BaCuScSe3 [Cmcm], Cu 2p3/2 core level by HSE06 → E<sub>B</sub> measured from E<sub>VBM</sub> 929.84 eV
C41H35FeNP2 [P1] by r2SCAN+rVV10 → nearest-neighbour H–C distance 1.08 angstrom, nearest-neighbour N–C distance 1.16 angstrom, C–C nearest-neighbor distance 1.32 angstrom, nearest-neighbour C–P distance 1.82 angstrom, nearest-neighbour Fe–C distance 1.87 angstrom
Ta2Pd [Fmmm], (010) surface, 12.8 Å film by PBEsol → density of states within about 0.2 eV of the Fermi energy 0.833 states/eV per atom
Zn3Fe on amorphous HfO2 by r2SCAN with HSE06 band edges (remark: a learned potential made the glass; doubtful) → E<sub>F</sub> − E<sub>v</sub> at the interface 4.049 eV
Sr2IrAl3 [P63/mmc] by r2SCAN → number of electrons in occupied 5d states per Ir atom 8.3, occupied Ir 5d band center relative to the Fermi level -2.42 eV, number of electrons in occupied 3p states per Al atom 2.5, occupied Al 3p band center relative to the Fermi level -2.45 eV
BiWO2 [R-3m] by r2SCAN+U → Bi 6s PDOS at E<sub>F</sub> (states/eV/Bi atom) 0.026, Bi 6p PDOS at E<sub>F</sub> (states/eV/Bi atom) 0.38, W 5d PDOS at E<sub>F</sub> (states/eV/W atom) 0.033, O 2p PDOS at E<sub>F</sub> (states/eV/O atom) 0.015
C<sub>22</sub>H<sub>15</sub>Br<sub>2</sub>O<sub>6</sub>P [P1] by PBEsol+D3(BJ) → computed band gap E<sub>g</sub> 3.07 eV
CdS [R3m] by r2SCAN → lowest zone-center optical phonon frequency (negative if imaginary) 25.62 cm^-1, average ε<sub>∞</sub> 5.465, long-wavelength index of refraction (isotropic average) 2.338; vs measured: CdS (P63mc): refractive index = 2.32; CdS (wurtzite, P63mc): electronic permittivity = 5.32 (298 K)
beta-Ge<sub>3</sub>N<sub>4</sub> [P6<sub>3</sub>/m] by M05-2X → computed direct band gap 7.131 eV
Ca<sub>2</sub>NF [R-3m] by r2SCAN shifted to the HSE06 gap → direct optical absorption onset E<sub>onset</sub> at 1 μm⁻¹ 3.12 eV, computed onset energy in excess of the band gap E<sub>g</sub> 0.03 eV, direct optical absorption onset E<sub>onset</sub> at 10 μm⁻¹ 3.61 eV, absorption coefficient at 589 nm from direct transitions 0.00 per μm, ideal solar conversion efficiency of a 0.5 micron thick PV cell without phonon-assisted absorption 3.2 %
cesium lithium manganese bromide Cs<sub>2</sub>LiMnBr<sub>5</sub> [Cmc2<sub>1</sub>] by r2SCAN+U+rVV10 → largest local spin moment inside an integration sphere 4.52 μ_B, energy change from the most favourable altermagnetic order to the most favourable competing order -1.5 meV per magnetic atom
Ag<sub>3</sub>NpBr<sub>6</sub>Cl<sub>2</sub> [C2/m] by r2SCAN+rVV10 → N(E<sub>F</sub>) with SOC 0.44 per eV per atom
AgZn2InS4 [I-42m] by AFQMC on cohesion (against r2SCAN) → AFQMC correction to the cohesive energy 0.06 eV atom⁻¹
La-Co-Al compound LaCoAl<sub>5</sub> [P4/mmm] by r2SCAN → modulus of rigidity 68.3 GPa, E-modulus 163 GPa, lateral contraction ratio ν 0.19, ρ<sub>calc</sub> 4.28 g cm⁻³, bulk modulus (K) 88.4 GPa, A^U 0.05
SnVGe2 [Pmc21], on the lattice of SnSiGe2 by PBEsol → magnetic moment per atom 0.24 μ_B/atom
yttrium cobalt germanide Y<sub>3</sub>Co<sub>2</sub>Ge<sub>4</sub> [C2/m] by r2SCAN → density of states at the Fermi energy 0.46 per eV per atom